First-principles data

At the LDA level, the zinc cobalt germanide ZnCo2Ge (Fm-3m, No. 225) shows a magnetic moment per formula unit of 0.00 μB. At the r²SCAN+rVV10 level, Sn2Cd2Sb3As (C2, No. 5) shows a net moment per formula unit of 0.00 μB. According to r²SCAN, intermetallic WFe6Al5 (Cmmm, No. 65) has a total magnetic moment of 0.00 μB per formula unit. At the r²SCAN level, antifluorite Rb2S (Fm-3m, No. 225) shows a net magnetic moment of 0.00 μB per formula unit. At the r²SCAN level, the titanium tantalum sulfide TiTaS2 (P-6m2, No. 187) shows a total magnetic moment of 0.00 μB/formula unit. At the HISS level, intermetallic FeAl2 (Fmmm, No. 69) shows a magnetic moment of 0.00 μB per formula unit. At the r²SCAN level, the aluminum silicide AlSi6 (Pmma, No. 51) shows a magnetic moment of 0.00 μB/formula unit. According to GGA-PBE, intermetallic MoPt2 (Immm, No. 71) has a net magnetic moment of 0.00 μB/formula unit. At the r²SCAN+rVV10 level, intermetallic YRh3Ga2 (Imma, No. 74) shows a magnetic moment of 0.00 μB per formula unit. According to HSE, intermetallic TaTi2 (Fd-3m, No. 227) (remark: another spin order may be lower) has a net magnetic moment of 2.50 μB per formula unit. At the r²SCAN level, IrPtSrKO6 (P2_1/m, No. 11) shows a total spin moment per formula unit of 0.00 μB. At the r²SCAN+rVV10 level, AgLa3Sb2Te2 (Cc, No. 9) shows a net moment per formula unit of 0.00 μB. According to r²SCAN+rVV10, the strontium oxide SrO (P6_3/mmc, No. 194) has a magnetic moment of 0.00 μB/formula unit. At the r²SCAN+U level, the cesium nickel plutonium oxide Cs2NiPuO6 (C2/m, No. 12) shows a magnetic moment per formula unit of 2.0 μB. According to r²SCAN, In2C3N6 (P-31c, No. 163) has a net magnetic moment of 0.00 μB/formula unit. According to r²SCAN, intermetallic Ti4Cd3Hg (I4/mmm, No. 139) (remark: another spin order may be lower) has a total spin moment of 4.85 μB per formula unit. According to revPBE+D3, higher manganese silicide Mn15Si26 has a total magnetic moment of 0.00 μB/formula unit. According to r²SCAN+rVV10, the manganese ruthenium chloride MnRuCl6 (C2/c, No. 15) has a total magnetic moment of 3.00 μB/formula unit. At the r²SCAN+rVV10 level, InAsSe (P2_1/m, No. 11) shows a magnetic moment of 0.00 μB/formula unit. According to HSE, the gallium nitride GaN3 (P-43m, No. 215) has a total magnetic moment of 0.00 μB per formula unit. At the r²SCAN+rVV10 level, BiTeI (P3m1, No. 156) shows a total magnetic moment per formula unit of 0.00 μ_B. At the r²SCAN level, LuV31C31H (C2/m) shows a total magnetic moment per formula unit of 0.00 μB. At the PBE+U level, the magnesium iron aluminum oxide MgFe2Al2O6 (Pnnm, No. 58) shows a net moment per formula unit of 0.00 μB. At the GGA-PBEsol level, Ba2IrPtO6 (Fm-3m) (remark: not the ground state) shows a net moment per formula unit of 2.48 μB.